Computed values

La4Ag2CdGa (R-3m) / r2SCAN / formation energy from the elements: -0.39 eV atom⁻¹
TiVN2 (No. 227) / PBEsol / formation energy from the elements: -1.55 eV atom⁻¹
ilmenite-type MnIrO3 / r2SCAN+U / formation energy from the elements: -1.34 eV atom⁻¹
Nb9O21(PO4) (No. 82), N dopant on an O site, 8g (0.05, 0.12, -0.0) / HSE06 (remark: By its imaginary polar vibration the perfect crystal would distort at 0 K, and these numbers are for the undistorted form) / trap level Et − Ev (3+/2+): 1.84 eV / trap depth Ec − Et (3+/2+): 1.84 eV
Y6NiIn2 (10-10) (No. 189), terminated by Y over In / r2SCAN / E_surf: 1.10 J/m2
GdSI (Pmmn) / r2SCAN+rVV10 / bulk modulus B: 21 GPa
C24H32Cl2N8O2Pt (No. 2) / HSE06 / calculated smallest valence-to-conduction band separation at the same k-point: 3.58 eV / bandgap calculated with spin–orbit coupling (SOC): 3.40 eV / calculated minimum direct band gap with spin-orbit coupling: 3.46 eV
Cs3InV2Cl9 (No. 12) / r2SCAN+U+rVV10 / principal EFG component Vzz at the In site: -1.42 ×10²¹ V/m² / In-site field-gradient asymmetry parameter: 0.02 / absolute value of the nuclear quadrupole coupling constant of indium: 26.5 MHz / highest In NQR frequency: 4.42 MHz / principal EFG component Vzz at the V site: -3.67 ×10²¹ V/m² / V-site field-gradient asymmetry parameter: 0.18
Y3Rh2Si3 (No. 63) / r2SCAN / elastic stiffness C44: 64.7 GPa / elastic stiffness C55: 74.0 GPa / elastic stiffness C66: 86.6 GPa
Pd4Au3Zn2 (No. 12) / r2SCAN / interband ε2 at 0.5 eV: 53 / interband ε2 at 0.75 eV: 29 / interband ε2 at 1 eV: 24 / interband ε2 at 1.25 eV: 20 / interband ε2 at 1.5 eV: 20 / interband ε2 at 2 eV: 16
C16H12N2NiO8S4 (No. 2) / r2SCAN+rVV10 / me* (DOS): 9.1 mₑ / effective density of states in the conduction band at 300 K: 6.9e+20 cm^-3 / energy offset of the second conduction band from the first: 0.09 eV / effective mass of holes: 30 mₑ / density of states effective mass of holes: 15 mₑ / valence-band effective DOS at 300 K: 1.5e+21 cm^-3
Sn5Ge4C3 (No. 8) / r2SCAN / lowest zone-centre optic mode frequency (negative when imaginary): 28.42 cm⁻¹
SrSnSe2 (No. 166) / HSE06 / calculated smallest valence-to-conduction band separation at the same k-point: 1.59 eV / bandgap calculated with spin–orbit coupling (SOC): 1.53 eV / calculated minimum direct band gap with spin-orbit coupling: 1.53 eV
SrGa2As2O7 (No. 155), Er dopant on a Sr site, at the allowed chemical potentials that minimize its formation energy / r2SCAN with HSE06 band edges (remark: The perfect crystal gains by a distortion that a defect or a carrier set off in another calculation, so it is probably unstable at 0 K, and these numbers are for the undistorted form) / formation energy with the Fermi level at midgap: 2.40 eV
GdRuB2 (No. 62), Mössbauer hyperfine parameters of 155Gd / r2SCAN / Gd Mössbauer isomer shift with respect to a source in SmPd3: 0.34 mm/s / nuclear quadrupole coupling constant of gadolinium: 4.47 mm/s / principal EFG component Vzz at the Gd site: 10.1 ×10²¹ V/m² / Gd-site field-gradient asymmetry parameter: 0.49
Cs2PuO2F4 (No. 12) / r2SCAN / formation energy from the elements: -3.11 eV atom⁻¹